- Fe4Ti3Ge2Si2 [Immm]: r2SCAN Curie temperature 551 K, mean field temperature 946 K, Curie Weiss temperature 946 K, magnon bandwidth 490 meV
- Sn6Co4Sc [I-42m]: r2SCAN Curie temperature 51 K, mean field temperature 65 K, Curie Weiss temperature 65 K, magnon bandwidth 125 meV
- MoInO4 [P21/c]: r²SCAN+U Curie temperature 48 K, mean field temperature 94 K, Curie Weiss temperature 94 K, magnon bandwidth 99 meV, spin wave stiffness 65 meV Å², exchange stiffness 0.36 pJ/m
- MgMnV5O12 [P1]: r²SCAN+U Curie temperature 115 K, mean field temperature 193 K, Curie Weiss temperature 81 K, magnon bandwidth 147 meV, spin wave stiffness 76 meV Å², exchange stiffness 1.3 pJ/m